Calculated properties

amorphous 52.6SiO2-42.1CaO-5.3P2O5 (mol%) / r2SCAN+rVV10 (remark: a learned potential made the glass) / harmonic heat capacity at 100 K: 0.292 kJ/(kg K) / harmonic heat capacity at 150 K: 0.443 kJ/(kg K) / harmonic heat capacity at 200 K: 0.561 kJ/(kg K) / harmonic heat capacity at 250 K: 0.654 kJ/(kg K) / harmonic heat capacity at 300 K: 0.730 kJ/(kg K) / harmonic heat capacity at 400 K: 0.840 kJ/(kg K)
amorphous Si56B38Ca6 oxide / r2SCAN+rVV10 (remark: a learned potential made the glass; the cells have voids) / harmonic heat capacity at 500 K: 1.03 kJ/(kg K) / harmonic heat capacity at 600 K: 1.11 kJ/(kg K)
a-B48C37H15 (2.484 g/cc) / r2SCAN+rVV10 (remark: a learned potential made the glass; the glass is under strong stress) / harmonic heat capacity at 100 K: 0.143 kJ/(kg K) / harmonic heat capacity at 150 K: 0.338 kJ/(kg K) / harmonic heat capacity at 200 K: 0.564 kJ/(kg K) / harmonic heat capacity at 250 K: 0.791 kJ/(kg K) / harmonic heat capacity at 300 K: 1.00 kJ/(kg K) / harmonic heat capacity at 400 K: 1.36 kJ/(kg K)
amorphous 70.1HfO2-16.2Ta2O5-13.6La2O3 (mol%) / r2SCAN+rVV10 (remark: a learned potential made the glass) / harmonic heat capacity at 500 K: 0.332 kJ/(kg K) / harmonic heat capacity at 600 K: 0.343 kJ/(kg K)